{"compound": "ThZrF8", "space_group": "P-42m", "method": "DFT (r2SCAN)", "cell volume V [Å³]": 127.2, "number of formula units Z": 1}
{"compound": "orthorhombic Na2LiBa3SbBi2", "space_group": "Amm2, #38", "method": "vdW-DF-cx", "unit-cell volume [Å³]": 618.2, "number of atoms in the cell": 18}
{"compound": "rhombohedral PdPtCu", "space_group": "R3m, #160", "method": "DFT (r2SCAN)", "unit-cell volume (hexagonal axes, 9 atoms) [Å³]": 126.6}
{"compound": "Bi4GeTe7", "space_group": "P-3m1", "method": "LAK", "cell volume [Å³]": 447.7, "number of atoms in the cell": 12, "volume per atom [Å³]": 37.31}
{"compound": "orthorhombic Co5Ge3", "space_group": "Cmmm, #65", "method": "DFT (r2SCAN)", "remark": "doubtful", "volume of the conventional unit cell (Z = 2) [Å³]": 185.0, "volume per atom [Å³]": 11.56}
{"compound": "tetragonal Sr2TiGeO6", "space_group": "P4/mmm, #123", "method": "r²SCAN+rVV10", "unit cell volume (Z = 1) [Å³]": 114.1}
{"compound": "tetragonal NaSr2SbO", "space_group": "P4/mmm, #123", "method": "hybrid DFT (HSE06)", "volume of the unit cell [Å³]": 123.4, "number of formula units Z": 1, "volume per atom [Å³]": 24.68}
{"compound": "monoclinic Na2AgI4", "space_group": "Cm, #8", "method": "DFT (r2SCAN)", "volume of the conventional unit cell [Å³]": 1022, "number of formula units Z": 4}
{"compound": "triclinic Ba2Sr2Ti2Se7S", "space_group": "P1, #1", "method": "hybrid DFT (HSE06)", "cell volume V [Å³]": 423.4, "number of formula units Z": 1, "volume per atom [Å³]": 30.24}
{"compound": "tetragonal Ca6MnO7(OH)", "space_group": "I4mm, #107", "method": "DFT (r2SCAN)", "unit cell volume [Å³]": 420.2, "number of atoms in the cell": 32, "volume per atom [Å³]": 13.13}
{"compound": "tetragonal RbH2PO4", "space_group": "I-42d, #122", "method": "BEEF-vdW", "unit-cell volume [Å³]": 441.9, "number of atoms in the cell": 32}
{"compound": "rhombohedral CoNi2Cu", "space_group": "R3m, #160", "method": "EAM (force field)", "cell volume (hexagonal axes, Z = 3) [Å³]": 134.0}